The (130) surface of ZrPdAl2 (Cmcm) was studied in DFT (r2SCAN), where its E_vac − EF equals 4.06 eV.

Ir2HgGa (Fm-3m) was studied in DFT-PBEsol, where its average volume per atom equals 15.4 Å³/atom.

Within r²SCAN with HSE06 band edges, a Zn(i) center in RbZn4(BO3)3 (P2/c) (in the growth limit that most favours this defect) (remark: further charges may be stable) is found to have a formation energy E_f of the defect with charge +2 for a Fermi level at the top of the valence band of -3.75 eV and a formation energy E_f of the defect with charge 0 for a Fermi level at the top of the valence band of 2.58 eV.

Cs2MnVSe4 (Fddd) was studied in r²SCAN+rVV10, where its Mn quadrupolar coupling magnitude equals 26.6 MHz, its highest ν_NQR(Mn) equals 7.96 MHz, its electric field gradient Vzz at V equals -6.93 ×10²¹ V/m², its EFG asymmetry parameter η at the V site equals 0.02, its V quadrupolar coupling magnitude equals 8.71 MHz and its highest ν_NQR(V) equals 1.87 MHz.

Within HSE06 + spin-orbit coupling, electrons in ScIrGe (Pnma) is found to have an absolute Seebeck coefficient S(T = 600 K) at doping level N = 1e+18 cm⁻³ of 21 μV K⁻¹, an absolute Seebeck coefficient S(T = 600 K) at doping level N = 1e+19 cm⁻³ of 19 μV K⁻¹, an absolute Seebeck coefficient S(T = 600 K) at doping level N = 1e+20 cm⁻³ of -2 μV K⁻¹ and an absolute Seebeck coefficient S(T = 600 K) at doping level N = 1e+21 cm⁻³ of -87 μV K⁻¹.

Within PBEsol+DMFT, La4NiPt3Si4 (C2) is found to have a largest lasting magnetic moment of any d shell in the paramagnetic regime of 0.059 μB, a maximum equal-time d-shell moment of 1.002 μB and a quasiparticle mass enhancement factor m*/mb of 1.037.

Within HISS, C15H15N3O2 (P-1) is found to have a calculated lowest direct bandgap of 2.322 eV and a harmonic average of the effective mass of holes over crystal directions of 2.469 mₑ.

TbWB4 (Pbam) was studied in DFT (r2SCAN), where its high-frequency dielectric constant ε∞ equals 30.1, its ε_ionic equals 5.72, its optical refractive index equals 5.49, its n_max − n_min equals 0.586, its optical reflectivity at photon energies below Eg equals 0.478 and its αe equals 13.8 Å³ per formula unit.

Within DFT (r2SCAN), CaSF (Cmce) is found to have an average on-site force constant of Ca of 102 N/m, an average on-site force constant of S of 138 N/m and an average on-site force constant of F of 72 N/m.

Within hybrid DFT (HSE06), Ge12Si5 (Fd-3m) is found to have a calculated smallest valence-to-conduction band separation at the same k-point of 1.52 eV, a calculated band gap with SOC of 1.51 eV, a ρ of 3.91 g/cm3 and an E_compound − E_competing phases of 42 meV/atom.

SnO on MoSe2 was studied in r²SCAN+rVV10 with HSE06 band edges (remark: this method failed a lab check: barrier for holes), where its valence-band offset (MoSe2 minus SnO) equals 0.574 eV.

Within r²SCAN+U, UB4O8 (C2/c) (300 K) is found to have a frequency below which phonons contribute 50% of κL in 100 nm grains of 177 cm⁻¹ and a frequency below which phonons contribute 90% of κL in 100 nm grains of 494 cm⁻¹.

HfTiNi (Cmcm) was studied in DFT (r2SCAN), where its perceptual lightness L* equals 80, its CIELAB red-green coordinate a* equals -2, its b* value equals 4 and its chroma C* equals 5.

the cubic KMgF3(100)/tetragonal NdOBr(001) heterointerface was studied in r²SCAN+rVV10 with HSE06 band edges (remark: 4f levels left out), where its valence-band offset (KMgF3 minus NdOBr) equals -0.911 eV and its conduction-band offset (KMgF3 minus NdOBr) equals 3.39 eV.

Within MACE-MPA-0 (machine-learned potential), Ba3GaO5 (I4/mcm) is found to have an enthalpy of formation of -2.41 eV/atom.

AgMg(CO3)2 (P-1) was studied in DFT (r2SCAN), where its average on-site force constant of Ag equals 160 N/m, its average on-site force constant of Mg equals 149 N/m, its average on-site force constant of C equals 868 N/m and its average on-site force constant of O equals 398 N/m.

sodium hydrogen cyanamide (Pbcm) was studied in DFT (r2SCAN), where its rms vibrational amplitude of N in the a direction at 298 K equals 0.147 Å, its r.m.s. amplitude of vibration of nitrogen parallel to the b axis at 298 K equals 0.113 Å, its root-mean-square displacement of nitrogen along the c axis at 298 K equals 0.154 Å, its rms vibrational amplitude of H in the a direction at 298 K equals 0.178 Å, its r.m.s. amplitude of vibration of hydrogen parallel to the b axis at 298 K equals 0.180 Å and its root-mean-square displacement of hydrogen along the c axis at 298 K equals 0.291 Å.

Within PBEsol + spin-orbit coupling, Zr5Sn3N (P63/mcm) is found to have a ħω_p,a of 2.2 eV and a plasma frequency ωp along c of 3.0 eV.

In3TeSeS2 (P1) was studied in MS0 (remark: doubtful: it includes the strain energy of another functional's geometry), where its E − E(P-1 order, 80% unlike pairs) equals 0.426 meV/atom.

Within hybrid DFT (HSE06), a Cd(i) center in tricadmium silicate (P4/nmm) (remark: further charges may be stable) is found to have a trap level Et − Ev (2+/+) of 2.45 eV, a trap depth Ec − Et (2+/+) of 0.07 eV, a trap level Et − Ev (+/0) of 2.50 eV and a donor ionization energy (+/0) of 0.02 eV.

Within DFT-PBEsol, BaLaZn2Si2 (P-3m1) (under biaxial strain of +2% in the (0001) plane) (remark: without LO-TO splitting) is found to have a highest-frequency Γ mode without LO–TO splitting of 283 cm⁻¹.

Within MACE-MPA-0 (machine-learned potential), Ca3Sb2P (P-62m) (remark: without LO-TO splitting) is found to have a highest-frequency Γ mode without LO–TO splitting of 213 cm⁻¹.

Within DFT (r2SCAN), LaPt3P (I4mm) is found to have an electronic density of states N(EF) with SO coupling of 0.48 per eV per atom and a cohesive energy including spin-orbit coupling of 5.62 eV/atom.

tetragonal Nb4O5(201) on hexagonal TlInS2(0001) was studied in r²SCAN+rVV10, where its shortest nearest-neighbor distance across the interface equals 2.80 Å.

Within r²SCAN+rVV10, In7P5S3 (R3m) is found to have a calculated band gap Eg of 1.13 eV.

UCo5 (R-3m) was studied in DFT (r2SCAN), where its plasma energy equals 2.42 eV, its vF,rms equals 1.90 ×10⁵ m/s, its ρ0 × λ equals 21.2 ×10⁻¹⁶ Ω m², its min. plasma freq. equals 1.88 eV, its max. plasma freq. equals 2.66 eV and its ρ0λ along the best axis equals 17.8 ×10⁻¹⁶ Ω m².

KTlCu4Nb2S8 (Pm) (under biaxial strain of +1% in the (100) plane) was studied in hybrid DFT (HSE06), where its calculated band gap Eg equals 2.48 eV.

Within r²SCAN with HSE06 band edges, Sr on Ag's site in KAgO (I4/mmm) (in the growth that favours it most) (remark: further charges may be stable) is found to have a formation energy E_f of the defect with charge +1 for a Fermi level at the top of the valence band of 0.72 eV.

BaSr2Pd9 (R-3m) was studied in DFT (r2SCAN), where its mean Bader effective charge QB of Ba equals 1.28 e, its mean Bader effective charge QB of Sr equals 1.34 e and its mean Bader effective charge QB of Pd equals -0.44 e.

Ba3Zr2O7 (I4/mmm) was studied in r²SCAN+rVV10, where its bulk modulus equals 135 GPa.

Within r²SCAN+rVV10, La4ScTe5 (I4/mmm) is found to have an interband ε2 averaged over 800–2500 nm of 12.

Within HSEsol, MgZn2Se3 (Cmc21) is found to have a calculated smallest valence-to-conduction band separation at the same k-point of 2.82 eV, a calculated band gap with SOC of 2.68 eV, a ρ of 4.61 g/cm3 and an E_compound − E_competing phases of 18 meV/atom.